Calculated properties

DFT (r2SCAN) gives cubic Sn4Mn3CaO12 [Im-3] (remark: other calculations of this phase find no net moment) a total magnetic moment of 5.0 μB per formula unit.